First-principles data

Calculations on holes in Cd5ZnO6 [C2/m] with r²SCAN + SOC (remark: The undoped crystal's own electrons and holes change the coefficient by 10 μV/K or more up to 10¹⁹ per cm³ at 300 K, up to 10²⁰ at 600 K and up to 10²⁰ at 900 K, and the second set's often at heavier doping and lower temperature too. Those values, of which some even have their sign reversed, hang on the gap, and on giving electrons and holes the same relaxation time. r2SCAN usually makes a gap too narrow. HSE06 gives these bands a gap of 1.02 eV) yield a Seebeck coefficient at 600 K (doping 1e+18 per cm³) of -74 μV/K, a Seebeck coefficient at 600 K (doping 1e+19 per cm³) of 8 μV/K, a Seebeck coefficient at 600 K (doping 1e+20 per cm³) of 370 μV/K and a Seebeck coefficient at 600 K (doping 1e+21 per cm³) of 237 μV/K.
Calculations on electrons in CsCd(NO2)3 [R3] with HSE06 + SOC (remark: The electrons are so heavy that they may hop rather than move in bands, which the calculation assumes) yield a Seebeck coefficient at 600 K (doping 1e+18 per cm³) of -884 μV/K, a Seebeck coefficient at 600 K (doping 1e+19 per cm³) of -686 μV/K, a Seebeck coefficient at 600 K (doping 1e+20 per cm³) of -487 μV/K and a Seebeck coefficient at 600 K (doping 1e+21 per cm³) of -287 μV/K.
Calculations on p-type conduction in monoclinic strontium tellurite [P2_1/c] with HSE06 + SOC yield a Seebeck coefficient at 600 K (doping 1e+18 per cm³) of 802 μV/K, a Seebeck coefficient at 600 K (doping 1e+19 per cm³) of 603 μV/K, a Seebeck coefficient at 600 K (doping 1e+20 per cm³) of 405 μV/K and a Seebeck coefficient at 600 K (doping 1e+21 per cm³) of 204 μV/K.
Calculations on electrons in ThNCl [P4/nmm] with r²SCAN + SOC yield a Seebeck coefficient at 600 K (doping 1e+18 per cm³) of -541 μV/K, a Seebeck coefficient at 600 K (doping 1e+19 per cm³) of -344 μV/K, a Seebeck coefficient at 600 K (doping 1e+20 per cm³) of -161 μV/K and a Seebeck coefficient at 600 K (doping 1e+21 per cm³) of -42 μV/K.
With HSE06 + SOC, we obtain for electron carriers in tetragonal Bi1 Sr2 [I4/mmm] a Seebeck coefficient at 600 K (doping 1e+18 per cm³) of -15 μV/K, a Seebeck coefficient at 600 K (doping 1e+19 per cm³) of -17 μV/K, a Seebeck coefficient at 600 K (doping 1e+20 per cm³) of -33 μV/K and a Seebeck coefficient at 600 K (doping 1e+21 per cm³) of -49 μV/K.
Calculations on p-type conduction in tetragonal Al1 In1 Sr1 Te4 [P4/nbm] with r²SCAN + SOC (remark: The undoped crystal's own electrons and holes change the coefficient by 10 μV/K or more up to 10¹⁸ per cm³ at 900 K, and the second set's often at heavier doping and lower temperature too. Those values hang on the gap, and on giving electrons and holes the same relaxation time. r2SCAN usually makes a gap too narrow. HSE06 gives these bands a gap of 1.27 eV) yield a Seebeck coefficient at 600 K (doping 1e+18 per cm³) of 652 μV/K, a Seebeck coefficient at 600 K (doping 1e+19 per cm³) of 454 μV/K, a Seebeck coefficient at 600 K (doping 1e+20 per cm³) of 260 μV/K and a Seebeck coefficient at 600 K (doping 1e+21 per cm³) of 85 μV/K.
With r²SCAN + SOC, we obtain for electrons in pyrochlore Y2Hf2O7 [Fd-3m] a Seebeck coefficient at 600 K (doping 1e+18 per cm³) of -538 μV/K, a Seebeck coefficient at 600 K (doping 1e+19 per cm³) of -341 μV/K, a Seebeck coefficient at 600 K (doping 1e+20 per cm³) of -160 μV/K and a Seebeck coefficient at 600 K (doping 1e+21 per cm³) of -45 μV/K.
Calculations on electron carriers in trigonal Mo3 S2 Se4 [P3m1] with r²SCAN + SOC (remark: The undoped crystal's own electrons and holes change the coefficient by 10 μV/K or more up to 10¹⁸ per cm³ at 600 K and up to 10¹⁹ at 900 K, and the second set's often at heavier doping and lower temperature too. Those values hang on the gap, and on giving electrons and holes the same relaxation time. r2SCAN usually makes a gap too narrow. HSE06 gives these bands a gap of 0.83 eV) yield a Seebeck coefficient at 600 K (doping 1e+18 per cm³) of -425 μV/K, a Seebeck coefficient at 600 K (doping 1e+19 per cm³) of -355 μV/K, a Seebeck coefficient at 600 K (doping 1e+20 per cm³) of -162 μV/K and a Seebeck coefficient at 600 K (doping 1e+21 per cm³) of -24 μV/K.
With HSE06 + SOC, we obtain for electron carriers in orthorhombic thallium lead iodide [Cmcm] a Seebeck coefficient at 600 K (doping 1e+18 per cm³) of -451 μV/K, a Seebeck coefficient at 600 K (doping 1e+19 per cm³) of -258 μV/K, a Seebeck coefficient at 600 K (doping 1e+20 per cm³) of -103 μV/K and a Seebeck coefficient at 600 K (doping 1e+21 per cm³) of -71 μV/K.
Calculations on p-type conduction in tetragonal As1 Cu1 Hf1 Si1 [P4/nmm] with r²SCAN + SOC (remark: The undoped crystal's own electrons and holes change the coefficient by 10 μV/K or more up to 10²¹ per cm³ at 300 K, up to 10²¹ at 600 K and up to 10²¹ at 900 K, and the second set's often at heavier doping and lower temperature too. Those values, of which some even have their sign reversed, hang on the overlap, and on giving electrons and holes the same relaxation time. r2SCAN can close a real gap) yield a Seebeck coefficient at 600 K (doping 1e+18 per cm³) of -14 μV/K, a Seebeck coefficient at 600 K (doping 1e+19 per cm³) of -14 μV/K, a Seebeck coefficient at 600 K (doping 1e+20 per cm³) of -14 μV/K and a Seebeck coefficient at 600 K (doping 1e+21 per cm³) of -19 μV/K.
Calculations on p-type conduction in rhombohedral Ge1 Sb2 Se4 [R3m] with HSE06 + SOC yield a Seebeck coefficient at 600 K (doping 1e+18 per cm³) of 47 μV/K, a Seebeck coefficient at 600 K (doping 1e+19 per cm³) of 148 μV/K, a Seebeck coefficient at 600 K (doping 1e+20 per cm³) of 135 μV/K and a Seebeck coefficient at 600 K (doping 1e+21 per cm³) of 46 μV/K.
With r²SCAN + SOC, we obtain for p-type conduction in tetragonal barium calcium tungstate [I4/m] a Seebeck coefficient at 600 K (doping 1e+18 per cm³) of 844 μV/K, a Seebeck coefficient at 600 K (doping 1e+19 per cm³) of 645 μV/K, a Seebeck coefficient at 600 K (doping 1e+20 per cm³) of 447 μV/K and a Seebeck coefficient at 600 K (doping 1e+21 per cm³) of 248 μV/K.
With HSE06 + SOC, we obtain for electrons in BaNb4O11 [P6322] a Seebeck coefficient at 600 K (doping 1e+18 per cm³) of -750 μV/K, a Seebeck coefficient at 600 K (doping 1e+19 per cm³) of -552 μV/K, a Seebeck coefficient at 600 K (doping 1e+20 per cm³) of -356 μV/K and a Seebeck coefficient at 600 K (doping 1e+21 per cm³) of -170 μV/K.
Calculations on p-type conduction in orthorhombic Ba1 Mg1 Si1 [Pnma] with HSE06 + SOC yield a Seebeck coefficient at 600 K (doping 1e+18 per cm³) of 168 μV/K, a Seebeck coefficient at 600 K (doping 1e+19 per cm³) of 383 μV/K, a Seebeck coefficient at 600 K (doping 1e+20 per cm³) of 228 μV/K and a Seebeck coefficient at 600 K (doping 1e+21 per cm³) of 69 μV/K.
With HSE06 + SOC, we obtain for p-type conduction in tetragonal germanium ditelluride [I-42d] a Seebeck coefficient at 600 K (doping 1e+18 per cm³) of 492 μV/K, a Seebeck coefficient at 600 K (doping 1e+19 per cm³) of 312 μV/K, a Seebeck coefficient at 600 K (doping 1e+20 per cm³) of 160 μV/K and a Seebeck coefficient at 600 K (doping 1e+21 per cm³) of 73 μV/K.
With r²SCAN + SOC, we obtain for electrons in PdCu3N [Pm-3m] (remark: The undoped crystal's own electrons and holes change the coefficient by 10 μV/K or more up to 10²⁰ per cm³ at 300 K, up to 10²¹ at 600 K and up to 10²¹ at 900 K, and the second set's often at heavier doping and lower temperature too. Those values, of which some even have their sign reversed, hang on the overlap, and on giving electrons and holes the same relaxation time. r2SCAN can close a real gap. HSE06 gives these bands no gap) a Seebeck coefficient at 600 K (doping 1e+18 per cm³) of 2 μV/K, a Seebeck coefficient at 600 K (doping 1e+19 per cm³) of 1 μV/K, a Seebeck coefficient at 600 K (doping 1e+20 per cm³) of -15 μV/K and a Seebeck coefficient at 600 K (doping 1e+21 per cm³) of -88 μV/K.